First-principles data

- Mg6SeS2Te3 (P-62m, #189): PET-OMAD-S (machine-learned potential) unit cell volume 264.7 Å³, number of formula units Z 1, volume per atom 22.06 Å³
- HfCo2B2 (I4/mmm, #139): DFT (PBEsol) unit cell volume 98.93 Å³, number of formula units Z 2, volume per atom 9.893 Å³